DFT results

According to DFT (r2SCAN), Gd2CoSi2 (space group C2/m) has a Re(ε) at 633 nm of 6.1 and an imaginary part of the dielectric function at 633 nm of 16.
At the DFT (r2SCAN) level, tetragonal Ni$_{7}$As$_{2}$Te (space group I4/mmm) shows a Re(ε) at 633 nm of -3.3 and an imaginary part of the dielectric function at 633 nm of 15.
At the DFT (r2SCAN) level, Sc3BC3 (space group Cmcm) shows a Re(ε) at 633 nm of 5.8 and an imaginary part of the dielectric function at 633 nm of 10.
At the DFT (r2SCAN) level, cubic Rh$_{2}$ZnGa (space group Fm-3m) shows a Re(ε) at 633 nm of 1.7 and an imaginary part of the dielectric function at 633 nm of 16.